Calculated properties

compound	symmetry	case	method	remark	γ_surf [J m⁻²]	lab value
monoclinic Zn5Ga12O2N14(310) slab	Pm	-	r2SCAN	-	1.61	-
tetragonal Ni3Cu(100) slab	P4/mmm	terminated by half a layer of Ni, with NiCu beneath	r2SCAN	-	2.37	-
orthorhombic RuSi2(110) slab	Cmce	-	r2SCAN	-	1.60	-
orthorhombic Pb3ZrTi2O9(010) slab	Pmm2	terminated by half a layer of PbO, with TiO2, PbO and ZrO2 beneath	r2SCAN	-	0.84	-
monoclinic BeZnTe2(010) slab	Cm	8.2 Å film	r2SCAN+SOC	doubtful: it includes the strain energy of another functional's geometry	0.35	-
tetragonal NaGaTe2(301) slab	I4/mcm	-	r2SCAN+rVV10	-	0.37	-
hexagonal K3Nb3O6(BO3)2(10-11) slab	P-62m	terminated by half a layer of NbO, with K beneath	r2SCAN	-	0.93	-
tetragonal Pb8Te(211) slab	I4/mmm	-	r2SCAN	-	0.26	-
Li2AlBO4	I-4	(100) surface	r2SCAN	-	1.14	-
trigonal AlSnO3(10-10) slab	P-31m	8.6 Å film	LDA	doubtful: it includes the strain energy of another functional's geometry	1.36	-
lautite (CuAsS)	Pnma	(011) surface	r2SCAN	-	0.45	-
monoclinic BaPd3P2(001) slab	C2/m	-	r2SCAN	-	0.75	-
CoAl(BO3)2	P2/c	(10-2) surface, no spin	r2SCAN	-	1.61	-
tetragonal SrAg9Zn2(111) slab	I4_1/amd	-	PBEsol	-	1.04	-
V2CAs	P63/mmc	(10-10) surface, ending in As (out of V2As) over 2 V (out of V2As) and 2 C	r2SCAN	-	1.60	-
ZrNb3Fe8	P3m1	(10-13) surface	r2SCAN	-	2.60	-
cubic Ga4Sb3As(100) slab	P-43m	terminated by half a layer of Sb, with 2 Ga beneath	r2SCAN+rVV10	-	0.86	-
GaCr2Te4	Fd-3m	(311) surface	r2SCAN	-	0.45	-
orthorhombic Cr4N(010) slab	Fdd2	9.2 Å film	r2SCAN	-	2.78	-
UO3	I41/amd	(112) surface	r2SCAN	may be polar	0.74	-
tetragonal indium arsenide(110) slab	P4_2/mnm	-	r2SCAN+rVV10	perhaps lowered by a distortion	0.60	InAs (F-43m): surface energy 0.43 J/m² (single crystal, (110) face, indentation)
rhombohedral sodium indate(10-14) slab	R-3m	O-terminated, with NaIn beneath	r2SCAN	-	0.79	-
PtPb	P63/mmc	(10-11) surface, ending in half a plane of Pt over Pb	r2SCAN	-	0.91	-
tetragonal AgZn2InS4(001) slab	I-42m	-	r2SCAN+rVV10	-	0.77	-
K5Sr2O2	P4/mmm	(001) surface, another cut	r2SCAN+rVV10	-	0.16	-
orthorhombic calcium cyanamide(010) slab	Pnma	CaCN2-terminated, with CaCN2 beneath	r2SCAN	-	0.76	-
cubic Gd2CdSe4(111) slab	Fd-3m	-	r2SCAN	-	0.60	-
tetragonal ZrNiGa2(100) slab	I4mm	ZrNi-terminated, with 2 Zr beneath	r2SCAN	-	1.69	-
LiBa3GaP2H2S	Pmm2	(013) surface	r2SCAN	may be polar	0.53	-
rhombohedral Sn4GeTe4Se(11-20) slab	R3m	-	r2SCAN+rVV10	-	0.41	-
La2PtPd2	Immm	(100) surface, 12.4 Å film	LDA	doubtful: it includes the strain energy of another functional's geometry	1.35	-
cubic scandium nitride(110) slab	-	ScN-terminated, with ScN beneath	r2SCAN	-	2.98	-